Calculated properties

crystal  symmetry  system  method  osmium isomer shift δ_IS (rel. to Ir-189 source) [mm/s]
MgCu2-type Os2Ce  -  189Os Mössbauer effect  r2SCAN  -1.49
OsCoPbO6  P312  189Os Mössbauer effect  r2SCAN  -1.45
ReOs3  P63/mmc  189Os Mössbauer spectrum  r2SCAN  -0.66
Os2Rb3Br9  P63/mmc  189Os Mössbauer effect  r2SCAN+rVV10  1.70
apatite-type Os3Ba5O15Cl  -  189Os Mössbauer effect  r2SCAN  -2.24
OsMo2Ta6  C2/m  189Os Mössbauer effect  r2SCAN  -1.08
OsCs2Cl2F4  Fmmm  189Os Mössbauer effect  r2SCAN+rVV10  1.13
Os2B3  P63/mmc  189Os Mössbauer spectrum  r2SCAN  0.34